First-principles data

crystal, symmetry, system, theory, result
LiBS2O8, #7, -, r2SCAN shifted to the HSE06 gap, refractive index n (λ → ∞) 1.52; electronic contribution to the dielectric constant 2.31; refractive index at 589 nm 1.53; long-wavelength birefringence 0.006; Δn at 589 nm 0.006; Abbe number 88
EuCu2Si2, #139, at 8 GPa, PET-OMat-S (machine-learned potential), volume per atom 15 Å³ per atom
SrPtAl3, I4mm, -, r²SCAN, volume per atom 21 Å³ per atom
Co2Ni2AlSn, #26, -, PET-OMat-S (machine-learned potential), K_0 155 GPa